Compound, Space group, Case, Method, Remark, Result
SrSnF6, #149, -, HSE06+BSE, -, Eb (lowest direct exciton) 2.877 eV; energy of the first bright exciton 5.591 eV; 589 nm refractive index with excitonic contributions included 1.483
Li6UO6, R-3m, +3% uniaxial strain along [1-100], HSE06+BSE, doubtful, Eb (lowest direct exciton) 2.240 eV
NaAgTlPO4, I-4, -, HSE06+BSE, -, Eb (lowest direct exciton) 1.019 eV; 589 nm refractive index with excitonic contributions included 2.062
NaNO3, #167, using the AgNO3 cell parameters, HSE06+BSE, -, Eb (lowest direct exciton) 5.193 eV; energy of the first bright exciton 3.998 eV
Sr6ZrO8, Fm-3m, -, HSE06+BSE, -, Eb (lowest direct exciton) 0.626 eV; 589 nm refractive index with excitonic contributions included 1.973
Cs2GeF2Cl4, #139, -, HSE06+BSE, -, Eb (lowest direct exciton) 1.759 eV; energy of the first bright exciton 3.495 eV; 589 nm refractive index with excitonic contributions included 1.739